Simulation summary

Task: estimate the r²SCAN result for Ce₂HfNbN₅ (Cmc2₁, no. 36).
Answer: total magnetic moment 0.00 μB per formula unit